Simulation summary

GeMgO6Te (P-31c, trigonal), evaluated at temperature T = 300 K
functional: DFT (r2SCAN)
median MFP of heat-carrying phonons: 45 nm
median vg of heat-carrying phonons: 3.7 km s⁻¹
median lifetime of the phonons responsible for heat conduction: 10 ps

Sr6ScGa(BO3)6 (R-3), at 600 K
functional: DFT (r2SCAN)
median MFP of heat-carrying phonons: 12 nm
median vg of heat-carrying phonons: 3.3 km s⁻¹
median lifetime of the phonons responsible for heat conduction: 3.6 ps

Cr2MnSSe3 (Cm, monoclinic), evaluated at temperature T = 300 K
functional: DFT (r2SCAN)
median MFP of heat-carrying phonons: 22 nm
median vg of heat-carrying phonons: 2.5 km s⁻¹
median lifetime of the phonons responsible for heat conduction: 8.8 ps

CaZnGe2N4 (I-4), at 300 K
functional: DFT (r2SCAN)
median MFP of heat-carrying phonons: 85 nm
median vg of heat-carrying phonons: 4.1 km s⁻¹
median lifetime of the phonons responsible for heat conduction: 18 ps

GaPSiSr2 (P21/m, monoclinic), evaluated at temperature T = 300 K
functional: r2SCAN+rVV10
median MFP of heat-carrying phonons: 25 nm
median vg of heat-carrying phonons: 2.2 km s⁻¹
median lifetime of the phonons responsible for heat conduction: 11 ps

M′-neodymium orthotantalate, evaluated at temperature T = 300 K
functional: DFT (r2SCAN)
median MFP of heat-carrying phonons: 37 nm
median vg of heat-carrying phonons: 2.8 km s⁻¹
median lifetime of the phonons responsible for heat conduction: 12 ps

BaCaMn2O5 (P4/mmm, tetragonal), evaluated at temperature T = 300 K
functional: r2SCAN+U
median MFP of heat-carrying phonons: 20 nm
median vg of heat-carrying phonons: 3.3 km s⁻¹
median lifetime of the phonons responsible for heat conduction: 6.8 ps

Na5O5Ta (C2/c, monoclinic), evaluated at temperature T = 300 K
functional: DFT (r2SCAN)
median MFP of heat-carrying phonons: 21 nm
median vg of heat-carrying phonons: 2.7 km s⁻¹
median lifetime of the phonons responsible for heat conduction: 6.8 ps

Bi2Sr2Te5 (P-3m1, trigonal), evaluated at temperature T = 600 K
functional: r2SCAN+rVV10
median MFP of heat-carrying phonons: 10 nm
median vg of heat-carrying phonons: 1.3 km s⁻¹
median lifetime of the phonons responsible for heat conduction: 6.8 ps

AsMnO6Sr2 (I4/m, tetragonal), evaluated at temperature T = 300 K
functional: r2SCAN+U
median MFP of heat-carrying phonons: 18 nm
median vg of heat-carrying phonons: 3.3 km s⁻¹
median lifetime of the phonons responsible for heat conduction: 5.3 ps

Ca2TiSn2O8 (C2/m), at 300 K
functional: DFT (r2SCAN)
median MFP of heat-carrying phonons: 54 nm
median vg of heat-carrying phonons: 3.4 km s⁻¹
median lifetime of the phonons responsible for heat conduction: 15 ps

BaPtH4 (Immm), at 300 K
functional: DFT (r2SCAN)
median MFP of heat-carrying phonons: 21 nm
median vg of heat-carrying phonons: 1.5 km s⁻¹
median lifetime of the phonons responsible for heat conduction: 13 ps

wolframite-type scandium orthotantalate (P2/c, monoclinic), evaluated at temperature T = 600 K
functional: DFT (r2SCAN)
median MFP of heat-carrying phonons: 16 nm
median vg of heat-carrying phonons: 2.9 km s⁻¹
median lifetime of the phonons responsible for heat conduction: 5.3 ps

AlCuSe4Zn2 (I-42m, tetragonal), evaluated at temperature T = 600 K
functional: DFT (r2SCAN)
median MFP of heat-carrying phonons: 67 nm
median vg of heat-carrying phonons: 2.4 km s⁻¹
median lifetime of the phonons responsible for heat conduction: 27 ps

rhombohedral BiI3 (R-3), at 300 K
functional: r2SCAN+rVV10
median MFP of heat-carrying phonons: 11 nm
median vg of heat-carrying phonons: 0.98 km s⁻¹
median lifetime of the phonons responsible for heat conduction: 10 ps

Ca2TeO5 (C2/c), at 300 K
functional: DFT (r2SCAN)
median MFP of heat-carrying phonons: 25 nm
median vg of heat-carrying phonons: 3.5 km s⁻¹
median lifetime of the phonons responsible for heat conduction: 6.0 ps

Tb2O(SeO3)2 (P42/ncm), at 600 K
functional: DFT (r2SCAN)
median MFP of heat-carrying phonons: 11 nm
median vg of heat-carrying phonons: 2.6 km s⁻¹
median lifetime of the phonons responsible for heat conduction: 4.3 ps

MgMnF6 (R-3), at 300 K
functional: r2SCAN+U
median MFP of heat-carrying phonons: 31 nm
median vg of heat-carrying phonons: 3.2 km s⁻¹
median lifetime of the phonons responsible for heat conduction: 8.4 ps

CrNb2O6 (C2/c, monoclinic), evaluated at temperature T = 300 K
functional: r2SCAN+U
median MFP of heat-carrying phonons: 31 nm
median vg of heat-carrying phonons: 3.2 km s⁻¹
median lifetime of the phonons responsible for heat conduction: 8.6 ps